rhombohedral Sb2Te3 [R-3m, no. 166], substitutional Si impurity at the Te site (Si_{Te}) (3-fold site), 16.7% Si by HSE -> calculated highest occupied to lowest unoccupied eigenvalue gap 0.000 eV
CaV2O6 [C2/m, no. 12], substitutional Sn impurity at the vanadium site (Sn_{V}), 1 in 6 by TPSSh -> calculated highest occupied to lowest unoccupied eigenvalue gap 1.896 eV, total spin magnetic moment of the cell 1 Bohr magnetons, largest on-site spin moment 0.736 Bohr magnetons